{"compound": "K2Ca2I5Br", "space_group": "Amm2", "method": "SCAN", "remark": "doubtful: it includes the strain energy of another functional's geometry", "energy of mixing from KCaBr3 and KCaI3 in the Cmcm structure [meV/atom]": -1.929}